Computed values

DFT (LDA) gives tetragonal In2AlP2As (I-4m2) a unit cell volume of 285.2 Å³ and a number of atoms in the cell of 12.
DFT-PBEsol gives orthorhombic MgCd2Zn3Te6 (Pmm2) a unit cell volume (12 atoms) of 369.7 Å³.
HSEsol predicts that hexagonal Ti6CuSn2 (P-62m) has a unit-cell volume of 153.4 Å³ and a number of formula units Z of 1.
DFT-PBEsol gives trigonal CaRh2O6 (P-31m) a unit cell volume (9 atoms) of 111.2 Å³.
DFT (r2SCAN) predicts that rhombohedral Al4P2AsSb (R3m) has a unit cell volume (hexagonal axes, 24 atoms) of 556.1 Å³.
PET-OMat-S (machine-learned potential) gives tetragonal K2SeBr6 (I4/mmm) a unit cell volume (Z = 2) of 614.8 Å³ and a volume per atom of 34.16 Å³.
DFT-PBEsol predicts that NiAs-type NiS has a unit-cell volume of 50.98 Å³, a number of atoms in the cell of 4 and a volume per atom of 12.75 Å³.
DFT-PBEsol gives hexagonal TaC (P6_3mc) a conventional cell volume of 109.8 Å³ and a number of formula units Z of 4.
hybrid DFT (HSE06) gives Zr2RhHg (P4/mmm) (remark: doubtful: it relaxed to a cell whose proportions differ from the given one's by over 8%) a unit cell volume of 77.77 Å³ and a number of formula units Z of 1.
DFT (r2SCAN) predicts that tetragonal La2FeWN5 (P4/mmm) has a unit-cell volume (Z = 1) of 118.4 Å³ and a volume per atom of 13.15 Å³.
r2SCAN+rVV10 predicts that monoclinic Tl2HSBr (P2_1/m) has a cell volume V of 258.7 Å³ and a number of atoms in the cell of 10.
DFT (r2SCAN) gives cubic Ag2TeO4 (Fd-3m) a cell volume V of 826.0 Å³ and a number of atoms in the cell of 56.
PET-MAD-S 1.6 (machine-learned potential) gives rhombohedral ZnAlAsS (R3m) a unit-cell volume (hexagonal axes) of 256.3 Å³ and a number of atoms in the cell of 12.
MACE-MPA-0 (machine-learned potential) predicts that trigonal NbMo3N4 (P-3m1) has a conventional cell volume of 81.76 Å³ and a number of atoms in the cell of 8.
DFT (r2SCAN) gives hexagonal CsAu2 (P6/mmm) a unit cell volume of 99.66 Å³ and a number of formula units Z of 1.
DFT-PBEsol gives orthorhombic Hf2Pt3Ni3 (Pmmm) a cell volume V of 113.6 Å³ and a number of formula units Z of 1.